Compound  Symmetry  Functional  abs. cross section per particle volume (small sphere in water, 400–700 nm) [μm²/μm³]  abs. cross section per particle volume (small sphere in water, 700–1350 nm) [μm²/μm³]
nickel tin antimonide (Ni₂SnSb)  P6̄m2  r²SCAN  15  6.2
Zr₂Pd₂Sn intermetallic  P4/mbm  r²SCAN  12  3.9
barium calcium magnesium germanide (BaCaMg₂Ge₂)  P3̄m1  r²SCAN  12  2.4
hafnium tantalum carbide (Hf₂TaC₂)  C2/c  r²SCAN  15  7.0
Nb₅Si₃N  P6₃/mcm  r²SCAN  14  4.4
Hf6Ni2S  C2/m  r²SCAN  15  5.7
Pr2MgGe2  P4/mbm  r²SCAN  11  4.2
lanthanum gold zinc silicide (La₂Au₄ZnSi₃)  P4̄m2  r²SCAN  16  8.1